Compound	Space group	Method	Remark	Result
ZnGaAsS	R3m, no. 160	r2SCAN+rVV10	-	volume of the unit cell (hexagonal axes, Z = 3) 252.5 Å³; volume per atom 21.04 Å³
WSSe	P-6m2, no. 187	rev-vdW-DF2	-	volume of the unit cell (6 atoms) 115.5 Å³; volume per atom 19.25 Å³
cubic perovskite CaSnO3	Pm-3m	SevenNet-l3i5+D3(BJ) (machine-learned potential)	-	volume of the unit cell 66.02 Å³; number of atoms in the cell 5
ScPt<sub>2</sub>Pd	P4/mmm, no. 123	HSEsol	-	volume of the unit cell (4 atoms) 61.09 Å³
CrPd8	I4/mmm	PET-OMat-S (machine-learned potential)	not the ground state	volume of the unit cell 266.4 Å³; number of formula units Z 2
LiCoGaH5	P21/m	DFT-r2SCAN	-	volume of the unit cell (Z = 2) 137.1 Å³
IrNi<sub>3</sub>Cu<sub>2</sub>	P-3m1, no. 164	MACE-MPA-0 (machine-learned potential)	-	volume of the unit cell (Z = 2) 143.0 Å³; volume per atom 11.92 Å³
Lu<sub>2</sub>YC	P-3m1, no. 164	r2SCAN+D4	-	volume of the unit cell 187.8 Å³; number of formula units Z 2; volume per atom 23.47 Å³
LiTa<sub>2</sub>O<sub>5</sub>(OH)	P1, no. 1	r2SCAN+rVV10	-	volume of the unit cell (10 atoms) 105.1 Å³
LaIr<sub>2</sub>O<sub>6</sub>	P-31m, no. 162	DFT-r2SCAN	-	volume of the unit cell (Z = 1) 122.7 Å³
IrTcI4Cl2	C2/m, No. 12	r2SCAN+rVV10	-	volume of the unit cell (Z = 2) 495.2 Å³; volume per atom 30.95 Å³
Cs<sub>2</sub>HfClBr<sub>5</sub>	I4mm, no. 107	DFT-r2SCAN	-	volume of the unit cell 645.9 Å³; number of atoms in the cell 18; volume per atom 35.88 Å³
cubic GeTe	Fm-3m, no. 225	r2SCAN+rVV10	-	volume of the unit cell (Z = 4) 210.1 Å³
Eu<sub>2</sub>O<sub>2</sub>(SO<sub>4</sub>)	C2/c, no. 15	PBE0	-	volume of the unit cell 446.8 Å³; number of formula units Z 4; volume per atom 12.41 Å³
YMn8Fe4	Cm, No. 8	DFT-r2SCAN	-	volume of the unit cell (Z = 2) 371.5 Å³; volume per atom 14.29 Å³
MgCdAl<sub>4</sub>O<sub>8</sub>	F-43m, no. 216	DFT-PBEsol	-	volume of the unit cell 564.5 Å³; number of formula units Z 4
CrMoO<sub>3</sub>	R3c, no. 161	r2SCAN+U	-	volume of the unit cell (hexagonal axes) 325.5 Å³; number of atoms in the cell 30; volume per atom 10.85 Å³
Pt<sub>4</sub>Cu<sub>3</sub>Sn	I4/mmm, no. 139	DFT-PBEsol	-	volume of the unit cell 227.2 Å³; number of formula units Z 2; volume per atom 14.20 Å³
ordered Hg<sub>0.5</sub>Zn<sub>0.5</sub>Te	R3m, no. 160	PET-OMAD-S (machine-learned potential)	-	volume of the unit cell (hexagonal axes, 12 atoms) 374.6 Å³; volume per atom 31.22 Å³
FePt<sub>4</sub>CuGa<sub>2</sub>	P4/mmm, no. 123	DFT-r2SCAN	-	volume of the unit cell (Z = 1) 113.6 Å³; volume per atom 14.20 Å³
Pt2CuB	R3m, No. 160	DFT-r2SCAN	-	volume of the unit cell (hexagonal axes, 12 atoms) 152.9 Å³
hexagonal close-packed Ti	-	SevenNet-0 (machine-learned potential)	-	volume of the unit cell 34.82 Å³; number of atoms in the cell 2
fluorite-type PtSn<sub>2</sub>	-	DFT-PBE	-	volume of the unit cell 280.0 Å³; number of formula units Z 4
Mg<sub>4</sub>Pt<sub>2</sub>PdCu	R-3m, no. 166	SOGGA11	-	volume of the unit cell (hexagonal axes) 384.7 Å³; number of atoms in the cell 24
PrNi<sub>2</sub>AlSi<sub>2</sub>	Cmmm, no. 65	DFT-PBEsol	-	volume of the unit cell (12 atoms) 180.0 Å³
ordered LaSe<sub>0.8</sub>S<sub>0.2</sub>	I4/mmm, no. 139	DFT-PBEsol	-	volume of the unit cell 534.4 Å³; number of atoms in the cell 20; volume per atom 26.72 Å³
K<sub>2</sub>AgF<sub>5</sub>	P4/mmm, no. 123	DFT-PBEsol	-	volume of the unit cell (8 atoms) 144.9 Å³; volume per atom 18.12 Å³
AgCuAl<sub>4</sub>	P4/mcc, no. 124	OFR2	-	volume of the unit cell 189.6 Å³; number of atoms in the cell 12; volume per atom 15.80 Å³
SrAu5Si2	Immm	DFT-r2SCAN	-	volume of the unit cell (Z = 2) 314.4 Å³; volume per atom 19.65 Å³
Pt	Fm-3m	EAM (force field)	-	volume of the unit cell 60.24 Å³; number of atoms in the cell 4; volume per atom 15.06 Å³
Sc3VO4Cl4	Fmm2	rVV10	-	volume of the unit cell (Z = 4) 870.2 Å³
WC-type MoN	P-6m2	RPBE	-	volume of the unit cell 20.54 Å³; number of formula units Z 1